Computed values

Calculations on LaNi2SbC (space group Cmcm, No. 63) with PBEsol (remark: without LO-TO splitting) yield a highest-frequency Γ mode without LO–TO splitting of 878 1/cm. Calculations on ordered Hf0.5Zr0.5Re2 (space group F-43m, No. 216) with PBEsol (remark: doubtful) yield an intrinsic resistivity at 300 K of 55.1 micro-ohm cm. Calculations on Ta8Hg (space group I4/mmm, No. 139) (uniaxial strain ∥ [110]: +2.4%) with PBEsol yield an average volume per atom of 18.1 Å^3/atom. Calculations on LaPt2InSi (space group P4/nmm, No. 129) with r2SCAN yield a calculated Eg of 0.00 eV.